{"formula": "trigonal MgYCuP2", "sg": "No. 156", "xc": "PBEsol", "unit cell volume (5 atoms) [Å³]": 91.88}